1. AcPt2Si2 in P4/nmm, (111) surface: r²SCAN work function Φ 3.72 eV
2. α-gallium(010) surface, slab thickness = 7.6 Å: LDA work function Φ 4.52 eV [observed: Ga (Cmce): work function 4 eV]
3. orthorhombic palladium monosilicide(010) surface, slab thickness = 3.5 Å: PBEsol work function Φ 4.66 eV
4. OsMgSi(101) surface in Pnma, No. 62: r²SCAN work function Φ 3.84 eV
5. ordered W0.2Mo0.8C(010) surface in Amm2, No. 38, slab thickness = 21.7 Å: PBE work function Φ 3.89 eV